Simulation summary

LDA predicts that LiO2 [Pa-3] has a cell volume V (12 atoms) of 103.6 Å³.
LDA gives Ba3STe2 [P-3m1] a cell volume V of 223.0 Å³, a number of formula units Z of 1 and a volume per atom of 37.17 Å³.
r2SCAN gives Mn4O8Sr [C2/m] a cell volume V (Z = 2) of 357.0 Å³ and a volume per atom of 13.73 Å³.
PBEsol predicts that Pd2Ti [I4/mmm] has a cell volume V of 89.38 Å³ and a number of atoms in the cell of 6.
SevenNet-0 (machine-learned potential) predicts that niobium gallium carbide [R-3m] has a cell volume V (hexagonal axes) of 178.0 Å³ and a number of atoms in the cell of 12.
HISS gives TaNbS4 [I41md] (remark: doubtful: the cells may differ in a second way, such as a distortion that only some of them made, so their differences needn't come from the stated change) a cell volume V of 489.1 Å³ and a number of formula units Z of 4.
PBEsol gives CoMoTaTi [F-43m] a cell volume V (Z = 4) of 231.7 Å³.
HISS gives Al2PZr6 [P-62m] a cell volume V of 182.3 Å³ and a number of atoms in the cell of 9.
PBEsol gives AlCoCuW [Pmm2] a cell volume V (Z = 1) of 50.03 Å³.
SOGGA gives LaPdIn2 [Cmcm] a cell volume V (16 atoms) of 363.9 Å³ and a volume per atom of 22.74 Å³.
r2SCAN predicts that CsCl-type AlIr has a cell volume V (2 atoms) of 26.80 Å³ and a volume per atom of 13.40 Å³.
SCAN+rVV10 predicts that AlGeP [R3m] has a cell volume V (hexagonal axes, 18 atoms) of 380.3 Å³.